Calculated properties

Fe2PtTi in P4/mmm, no. 123; DFT (r2SCAN); Ti-3d N(E_F) per eV per Ti atom: 0.53; Fe-3d N(E_F) per eV per Fe atom: 0.86; Pt-5d N(E_F) per eV per Pt atom: 0.18
As4Hf3NiPd3 in Pm, no. 6; DFT (r2SCAN); Hf-5d N(E_F) per eV per Hf atom: 0.12; Ni-3d N(E_F) per eV per Ni atom: 0.097; Pd-4d N(E_F) per eV per Pd atom: 0.052; As-4s N(E_F) per eV per As atom: 0.003; As-4p N(E_F) per eV per As atom: 0.052
B4CaNi6 in P-3m1, no. 164; DFT (r2SCAN); Ca-3d N(E_F) per eV per Ca atom: 0.14; Ni-3d N(E_F) per eV per Ni atom: 0.61; B-2p N(E_F) per eV per B atom: 0.36
Mg2O15Ti7 in P21/m, no. 11; r2SCAN+U; Ti-3d N(E_F) per eV per Ti atom: 0.22; O-2p N(E_F) per eV per O atom: 0.009
Ir2Pt in Immm, no. 71; DFT (r2SCAN); Ir-5d N(E_F) per eV per Ir atom: 1.30; Pt-5d N(E_F) per eV per Pt atom: 0.82
Ge2IrSc6 in P-62m, no. 189; DFT (r2SCAN); Sc-3d N(E_F) per eV per Sc atom: 0.80; Ir-5d N(E_F) per eV per Ir atom: 0.26; Ge-4s N(E_F) per eV per Ge atom: 0.011; Ge-4p N(E_F) per eV per Ge atom: 0.12
AuC2Nb4Zn in P-6m2, no. 187; DFT (r2SCAN); Nb-4d N(E_F) per eV per Nb atom: 0.79; Au-5d N(E_F) per eV per Au atom: 0.20; Zn-3d N(E_F) per eV per Zn atom: 0.021; C-2p N(E_F) per eV per C atom: 0.094
AuSn3 in I4/mmm; DFT (r2SCAN); Au-5d N(E_F) per eV per Au atom: 0.066; Sn-5s N(E_F) per eV per Sn atom: 0.041; Sn-5p N(E_F) per eV per Sn atom: 0.36
Cu2Ga3Sc2 in Cmcm, no. 63; DFT (r2SCAN); Sc-3d N(E_F) per eV per Sc atom: 0.82; Cu-3d N(E_F) per eV per Cu atom: 0.16; Ga-4s N(E_F) per eV per Ga atom: 0.029; Ga-4p N(E_F) per eV per Ga atom: 0.42
As3GeP2Zr6 in C2/m, no. 12; DFT (r2SCAN); Zr-4d N(E_F) per eV per Zr atom: 0.66; Ge-4s N(E_F) per eV per Ge atom: 0.006; Ge-4p N(E_F) per eV per Ge atom: 0.10; As-4s N(E_F) per eV per As atom: 0.007; As-4p N(E_F) per eV per As atom: 0.11; P-3p N(E_F) per eV per P atom: 0.066
La6PdRh4 in I-42m, no. 121; DFT (r2SCAN); La-5d N(E_F) per eV per La atom: 0.65; La-4f N(E_F) per eV per La atom: 0.063; Rh-4d N(E_F) per eV per Rh atom: 0.16; Pd-4d N(E_F) per eV per Pd atom: 0.11
AlPd3Ti in Cmcm, no. 63; DFT (r2SCAN); Ti-3d N(E_F) per eV per Ti atom: 1.20; Pd-4d N(E_F) per eV per Pd atom: 0.22; Al-3p N(E_F) per eV per Al atom: 0.39
BaGeP in P21/m, no. 11; r2SCAN+rVV10; Ba-5d N(E_F) per eV per Ba atom: 0.22; Ge-4s N(E_F) per eV per Ge atom: 0.057; Ge-4p N(E_F) per eV per Ge atom: 0.38; P-3p N(E_F) per eV per P atom: 0.51
Mn4Zn5Ga2 in P2/m; DFT (r2SCAN); Mn-3d N(E_F) per eV per Mn atom: 0.75; Zn-3d N(E_F) per eV per Zn atom: 0.011; Ga-4s N(E_F) per eV per Ga atom: 0.050; Ga-4p N(E_F) per eV per Ga atom: 0.26
CoIrPt in I4mm, no. 107; DFT (r2SCAN); Co-3d N(E_F) per eV per Co atom: 1.08; Ir-5d N(E_F) per eV per Ir atom: 1.32; Pt-5d N(E_F) per eV per Pt atom: 0.68
Sc4AsP2 in Cmcm; DFT (r2SCAN); Sc-3d N(E_F) per eV per Sc atom: 0.71; As-4s N(E_F) per eV per As atom: 0.003; As-4p N(E_F) per eV per As atom: 0.043; P-3p N(E_F) per eV per P atom: 0.043
Ti2Pd9In in P4/mmm; DFT (r2SCAN); Ti-3d N(E_F) per eV per Ti atom: 0.49; Pd-4d N(E_F) per eV per Pd atom: 0.18; In-5s N(E_F) per eV per In atom: 0.061; In-5p N(E_F) per eV per In atom: 0.15
Ag2AuBa in R3m, no. 160; DFT (r2SCAN); Ba-5d N(E_F) per eV per Ba atom: 0.45; Ag-4d N(E_F) per eV per Ag atom: 0.029; Au-5d N(E_F) per eV per Au atom: 0.049
KCuScS3 in P21/m; DFT (r2SCAN); Cu-3d N(E_F) per eV per Cu atom: 0.93; Sc-3d N(E_F) per eV per Sc atom: 0.11; S-3p N(E_F) per eV per S atom: 0.74
Au3In6Sr in P21/m, no. 11; DFT (r2SCAN); Sr-4d N(E_F) per eV per Sr atom: 0.41; Au-5d N(E_F) per eV per Au atom: 0.081; In-5s N(E_F) per eV per In atom: 0.096; In-5p N(E_F) per eV per In atom: 0.41
AuMg4Pt3 in R-3m, no. 166; DFT (r2SCAN); Pt-5d N(E_F) per eV per Pt atom: 0.26; Au-5d N(E_F) per eV per Au atom: 0.076
Ag2SbSe2Te in Cmc21, no. 36; r2SCAN+rVV10; Ag-4d N(E_F) per eV per Ag atom: 0.15; Sb-5s N(E_F) per eV per Sb atom: 0.26; Sb-5p N(E_F) per eV per Sb atom: 0.13; Te-5s N(E_F) per eV per Te atom: 0.006; Te-5p N(E_F) per eV per Te atom: 0.91; Se-4p N(E_F) per eV per Se atom: 0.50
InMgNi2 in P63/mmc, no. 194; DFT (r2SCAN); Ni-3d N(E_F) per eV per Ni atom: 0.70; In-5s N(E_F) per eV per In atom: 0.074; In-5p N(E_F) per eV per In atom: 0.60
Ru5Sc2Si2Ta in P4/mbm, no. 127; DFT (r2SCAN); Sc-3d N(E_F) per eV per Sc atom: 0.30; Ta-5d N(E_F) per eV per Ta atom: 0.23; Ru-4d N(E_F) per eV per Ru atom: 0.44; Si-3p N(E_F) per eV per Si atom: 0.19